According to r²SCAN, Ca6AgAl [#139] has an Im ε_inter at ħω = 3 eV of 3.9 and an Im ε_inter at ħω = 5 eV of 3.0.

At the r²SCAN level, YRhPtSi2 [#129] shows an Im ε_inter at ħω = 0.5 eV of 33, an Im ε_inter at ħω = 0.75 eV of 43, an Im ε_inter at ħω = 1 eV of 37, an Im ε_inter at ħω = 1.25 eV of 28, an Im ε_inter at ħω = 1.5 eV of 18 and an Im ε_inter at ħω = 2 eV of 13.

According to r²SCAN, cubic perovskite CsEuF3 has an Im ε_inter at ħω = 3 eV of 0.16 and an Im ε_inter at ħω = 5 eV of 0.15.

At the r²SCAN level, Tb2MgGe2 [#127] shows an Im ε_inter at ħω = 3 eV of 15 and an Im ε_inter at ħω = 5 eV of 9.5.

According to r²SCAN, La2ScIr4Ge3 [P-4m2] has an Im ε_inter at ħω = 0.5 eV of 39, an Im ε_inter at ħω = 0.75 eV of 30, an Im ε_inter at ħω = 1 eV of 26, an Im ε_inter at ħω = 1.25 eV of 17, an Im ε_inter at ħω = 1.5 eV of 14 and an Im ε_inter at ħω = 2 eV of 13.

According to r2SCAN+rVV10, GaBi [P4/nmm] has an Im ε_inter at ħω = 0.5 eV of 19, an Im ε_inter at ħω = 0.75 eV of 26, an Im ε_inter at ħω = 1 eV of 33, an Im ε_inter at ħω = 1.25 eV of 53, an Im ε_inter at ħω = 1.5 eV of 30 and an Im ε_inter at ħω = 2 eV of 27.

According to r²SCAN, SrAuAs2 [#63] has an Im ε_inter at ħω = 3 eV of 8.3 and an Im ε_inter at ħω = 5 eV of 8.5.

According to r²SCAN, TaPt14Cu [#123] has an Im ε_inter at ħω = 3 eV of 13 and an Im ε_inter at ħω = 5 eV of 6.6.

At the r²SCAN level, AgHf4S8 [F-43m] shows an Im ε_inter at ħω = 0.5 eV of 5.6, an Im ε_inter at ħω = 0.75 eV of 1.0, an Im ε_inter at ħω = 1 eV of 0.91, an Im ε_inter at ħω = 1.25 eV of 0.99, an Im ε_inter at ħω = 1.5 eV of 0.76 and an Im ε_inter at ħω = 2 eV of 0.69.

At the r²SCAN level, Pd2AgSe [#63] shows an Im ε_inter at ħω = 0.5 eV of 66, an Im ε_inter at ħω = 0.75 eV of 46, an Im ε_inter at ħω = 1 eV of 36, an Im ε_inter at ħω = 1.25 eV of 23, an Im ε_inter at ħω = 1.5 eV of 16 and an Im ε_inter at ħω = 2 eV of 14.

According to r²SCAN, Ti5Ge2As2 [#64] has an Im ε_inter at ħω = 0.5 eV of 75, an Im ε_inter at ħω = 0.75 eV of 48, an Im ε_inter at ħω = 1 eV of 35, an Im ε_inter at ħω = 1.25 eV of 26, an Im ε_inter at ħω = 1.5 eV of 21 and an Im ε_inter at ħω = 2 eV of 14.

According to r²SCAN, Sc2MgGaN [#123] has an Im ε_inter at ħω = 0.5 eV of 34, an Im ε_inter at ħω = 0.75 eV of 24, an Im ε_inter at ħω = 1 eV of 16, an Im ε_inter at ħω = 1.25 eV of 17, an Im ε_inter at ħω = 1.5 eV of 16 and an Im ε_inter at ħω = 2 eV of 15.